At the r²SCAN level, a dilute Au dopant in florenskyite (TiFeP) (remark: it replaces P) shows a heat of solution at saturation of 1.61 eV and a change of volume of 12.4 Å³ per solute atom.
At the r²SCAN level, dilute Hf at the Ti position in cubic Ti₈CN₇ in Fm3̄m shows a heat of solution at saturation of 0.32 eV and a change of volume of 5.0 Å³ per solute atom.
According to r²SCAN, a dilute Cu dopant in D03 TaW₃ (remark: it replaces W) has a heat of solution at saturation of 1.69 eV and a change of volume of -2.4 Å³ per solute atom.
At the r²SCAN level, a dilute Ti dopant in C16 copper dialuminide (remark: it replaces Al) shows a heat of solution at saturation of 1.33 eV and a change of volume of 0.9 Å³ per solute atom.